First-principles data

## Ba6Si2HBr3 in C2/m
r2SCAN+rVV10 results
volume of the conventional unit cell: 899.3 Å³
number of atoms in the cell: 24

## CoVSi in F-43m
rSCAN results
volume of the conventional unit cell (Z = 4): 155.4 Å³

## In4Si3GeO14 in R-3m
HSE06 results
volume of the conventional unit cell (hexagonal axes): 642.5 Å³
number of atoms in the cell: 66
volume per atom: 9.735 Å³

## AlCo5 in Amm2
GAM results
volume of the conventional unit cell (Z = 2): 137.5 Å³